DFT results

crystal & space group & system & functional & remark & result \\
\hline
AuFNi & Pmn2_1, no. 31 & - & DFT (r2SCAN) & - & d ln M/d ln V 0.13; bulk modulus (K) 64.8 GPa \\
junction between indium phosphide and In0.6875Al0.3125As0.625P0.375, pseudomorphic on InP(110) & - & - & HSE06 + SOC & - & CBO (In0.6875Al0.3125As0.625P0.375 − InP) 0.123 eV; VBO (InP − In0.6875Al0.3125As0.625P0.375) -0.157 eV; computed band gap E_g of InP 1.384 eV; computed band gap E_g of In0.6875Al0.3125As0.625P0.375 1.349 eV \\
Na2PS2Se & C2/m, no. 12 & - & DFT (r2SCAN) & - & unsigned quadrupole coupling constant (QCC) of S 32.7 MHz; highest pure quadrupole resonance frequency of sulfur 16.4 MHz \\
NiPt9In2 & P4/mmm & - & r²SCAN + SOC & - & anisotropy constant K 0.13 MJ/m³; magnetic anisotropy energy (MAE) 0.16 meV per magnetic atom \\
Ag3Ba4Te & Pm, no. 6 & - & DFT (r2SCAN) & - & saturation magnetisation μ_0M_s 0.017 T; spin polarization at E_F -2 % \\
Sc2(CN2)3 & R-3c & - & DD-RSH-CAM & - & computed lowest direct band-to-band transition energy minus band gap in DD-RSH-CAM 0.05 eV \\
Al6BaCu & P4/mmm, no. 123 & - & DFT (r2SCAN) & - & 400–700 nm absorption cross section per volume of a sphere in water in the small-particle limit 9.2 μm²/μm³; 700–1350 nm absorption cross section per volume of a sphere in water in the small-particle limit 5.4 μm²/μm³ \\
alpha-aluminium oxide & - & C–Si complex (C_Al–Si_Al) & PBE0 & C_Al–Si_Al(-2) has rearranged away from the named sites; the host may rearrange around C_Al–Si_Al(-2) & E(2-/1-) - E_VBM 6.12 eV \\